According to derived from displacements and Berry phases for the dielectric response (r²SCAN+U), SrLaFeSnO₆ (Pc) has an average frequency of the IR-active modes of 193 cm-1.